First-principles data

* LaMg6Ag2 (P4/mmm): DFT-r2SCAN B_0 48 GPa
* CaAg3Au (I4mm): DFT-r2SCAN ρλ along the worst axis 20.6 ×10⁻¹⁶ Ω m²
* Ba4PdP2 (I-42d): r2SCAN+rVV10 and r2SCAN (remark: signs depend on the cell's orientation) piezoelectric constant e14 -0.08 C/m2, piezoelectric constant e36 0.27 C/m2
* NiGe2 (Cmce): DFT-r2SCAN ρλ along the worst axis 21.7 ×10⁻¹⁶ Ω m²
* orthorhombic Cu2CdSiSe4 (010) covered by tetragonal Th2N2Te (101): r2SCAN+rVV10 with HSE06 band edges valence band offset (Th2N2Te relative to Cu2CdSiSe4) 0.453 eV, conduction band offset (Th2N2Te relative to Cu2CdSiSe4) 0.925 eV
* CrNi (P4/mmm): DFT-r2SCAN total magnetic moment per atom 0.1 Bohr magnetons per atom
* Sr4Zn3F14 (P-62m), (10-10) face, outermost layer Zn, subsurface 2 F, from the bulk band edges: DFT-HSE06 surface ionization potential 8.8 eV
* Lu8Te (P-62m): DFT-r2SCAN (remark: metallic, and in good metals electrons carry most of the heat) bulk/shear modulus ratio 1.33, v_l 3.25 km/s, shear sound velocity 1.99 km/s, Debye velocity 2.20 km/s, Θ_D 214 K, κ_L,min 0.43 W/(m K)
* BaNiMo2O8 (R-3): r2SCAN+U Ni quadrupolar coupling magnitude 1.02 MHz, highest Ni NQR frequency 0.510 MHz, EFG V_zz (Mo) 11.3 ×10²¹ V/m², asymmetry parameter η of the Mo EFG tensor 0.00, Mo quadrupolar coupling magnitude 6.02 MHz, highest Mo NQR frequency 1.81 MHz
* FeC6Ge2N6 (P-3): rev-vdW-DF2 (remark: doubtful: the cell's symmetry or starting geometry may have kept it from a lower structure) density ρ 2.472 g/cm^3, unit cell dimension a 7.237 Å, c-axis length 5.290 Å, average of the 3 shortest interatomic distances from the Ge site 1.994 Å
* CaGaIn5 (P4/mmm): AM05 formation energy per atom -0.2 eV atom⁻¹
* BaAgSb (P6_3/mmc), Ag_i: r2SCAN+rVV10 with HSE06 band edges transition level ε(+1/-1) measured from the VBM 0.35 eV, transition level ε(+1/-1) measured down from the CBM 0.15 eV
* lanthanum silicon oxide glass (La0.62Si0.38O1.69): DFT-r2SCAN (remark: a learned potential made the glass) ε(0) 16.844
* Ti3MnC2As2 (P3m1): DFT-r2SCAN average volume per atom 13 Å^3/atom
* SiAlON glass (23.6 at.% Si, 15.1 at.% Al, 44.1 at.% O and 17.2 at.% N): DFT-HSE06 (remark: a learned potential made the glass) calculated bandgap energy with band tails included 4.704 eV
* Ag2ZnFeF7 weberite: r2SCAN+U one-dimensional r.m.s. amplitude of vibration of silver atoms at 0 K 0.051 Å, one-dimensional r.m.s. amplitude of vibration of zinc atoms at 0 K 0.044 Å, one-dimensional r.m.s. amplitude of vibration of iron atoms at 0 K 0.040 Å, one-dimensional r.m.s. amplitude of vibration of fluorine atoms at 0 K 0.070 Å